Simulation summary

Al vacancy in Cu2Al2Te3Se in C2 (in the growth that favours it most) was studied in r2SCAN+rVV10 with HSE06 band edges (remark: further charges may be stable), where its formation energy E<sub>f</sub> of the defect with charge -2 for a Fermi level at the top of the valence band equals 3.40 eV and its formation energy E<sub>f</sub> of the defect with charge -3 for a Fermi level at the top of the valence band equals 4.30 eV.